DFT results

We ran HSE06 + spin-orbit coupling on p-type transport in MgHgS2 (space group P3m1) and found that its peak thermoelectric power factor per relaxation time at room temperature is 12 ×10¹⁰ W/(m K² s), its peak thermoelectric power factor per relaxation time at 600 K is 29 ×10¹⁰ W/(m K² s) and its peak thermoelectric power factor per relaxation time at 900 K is 44 ×10¹⁰ W/(m K² s).

We ran r2SCAN + spin-orbit coupling on n-type conduction in CaCuTeF (space group P4/nmm) and found that its peak thermoelectric power factor per relaxation time at room temperature is 32 ×10¹⁰ W/(m K² s), its peak thermoelectric power factor per relaxation time at 600 K is 75 ×10¹⁰ W/(m K² s) and its peak thermoelectric power factor per relaxation time at 900 K is 100 ×10¹⁰ W/(m K² s).

When p-type transport in AsS2 (space group C2) is calculated with HSE06 + spin-orbit coupling, the peak thermoelectric power factor per relaxation time at room temperature is 12 ×10¹⁰ W/(m K² s), the peak thermoelectric power factor per relaxation time at 600 K is 35 ×10¹⁰ W/(m K² s) and the peak thermoelectric power factor per relaxation time at 900 K is 54 ×10¹⁰ W/(m K² s).

We ran r2SCAN + spin-orbit coupling on n-type conduction in half-Heusler YPdSb (remark: The undoped crystal's own electrons and holes change the coefficient by 10 μV/K or more up to 10¹⁸ per cm³ at 300 K, up to 10²⁰ at 600 K and up to 10²⁰ at 900 K, and the second set's often at heavier doping and lower temperature too. Those values, of which some even have their sign reversed, hang on the gap, and on giving electrons and holes the same relaxation time. HSE06 gives these bands a gap of 0.34 eV) and found that its peak thermoelectric power factor per relaxation time at room temperature is 22 ×10¹⁰ W/(m K² s), its peak thermoelectric power factor per relaxation time at 600 K is 53 ×10¹⁰ W/(m K² s) and its peak thermoelectric power factor per relaxation time at 900 K is 89 ×10¹⁰ W/(m K² s).

When p-type transport in beta-Hg(IO3)2 is calculated with r2SCAN + spin-orbit coupling, the peak thermoelectric power factor per relaxation time at room temperature is 5.4 ×10¹⁰ W/(m K² s), the peak thermoelectric power factor per relaxation time at 600 K is 11 ×10¹⁰ W/(m K² s) and the peak thermoelectric power factor per relaxation time at 900 K is 16 ×10¹⁰ W/(m K² s).

We ran HSE06 + spin-orbit coupling on holes in RbReO4 (space group I41/a) (remark: The holes are so heavy that they may hop rather than move in bands, which the calculation assumes) and found that its peak thermoelectric power factor per relaxation time at room temperature is 10 ×10¹⁰ W/(m K² s), its peak thermoelectric power factor per relaxation time at 600 K is 11 ×10¹⁰ W/(m K² s) and its peak thermoelectric power factor per relaxation time at 900 K is 10 ×10¹⁰ W/(m K² s).

When n-type conduction in Ca3InP3 (space group Pnma) is calculated with HSE06 + spin-orbit coupling, the peak thermoelectric power factor per relaxation time at room temperature is 5.7 ×10¹⁰ W/(m K² s), the peak thermoelectric power factor per relaxation time at 600 K is 17 ×10¹⁰ W/(m K² s) and the peak thermoelectric power factor per relaxation time at 900 K is 27 ×10¹⁰ W/(m K² s).

We ran hybrid DFT (HSE06) on holes in Li3TbBi2 (space group P-3m1) and found that its peak relaxation-time-normalized power factor at room temperature with S at least 100 μV K⁻¹ in absolute value is 3.6 ×10¹⁰ W/(m K² s).